Calculated properties

[r2SCAN meta-GGA] Li2CaSiO4 (lithium calcium silicate) (space group I-42m, No. 121): field gradient Vzz (Li) = 0.29 ×10²¹ V/m², field gradient's asymmetry (Li) = 0.00, quadrupole coupling size (Li) = 0.281 MHz, highest NQR line (Li) = 0.140 MHz, field gradient Vzz (Ca) = 1.13 ×10²¹ V/m², field gradient's asymmetry (Ca) = 0.00
[r2SCAN meta-GGA] MnVAs (space group P4/nmm, No. 129): field gradient Vzz (V) = 2.92 ×10²¹ V/m², field gradient's asymmetry (V) = 0.00, quadrupole coupling size (V) = 3.67 MHz, highest NQR line (V) = 0.787 MHz, field gradient Vzz (Mn) = -3.82 ×10²¹ V/m², field gradient's asymmetry (Mn) = 0.00
[r2SCAN meta-GGA] Zr2PdSi2 (space group C2/m): field gradient Vzz (Pd) = -3.32 ×10²¹ V/m², field gradient's asymmetry (Pd) = 0.66, quadrupole coupling size (Pd) = 53.0 MHz, highest NQR line (Pd) = 14.8 MHz
[r2SCAN+U] TiRb3F6 (space group P-1, No. 2): field gradient Vzz (Ti) = 8.31 ×10²¹ V/m², field gradient's asymmetry (Ti) = 0.32, quadrupole coupling size (Ti) = 49.7 MHz, highest NQR line (Ti) = 10.5 MHz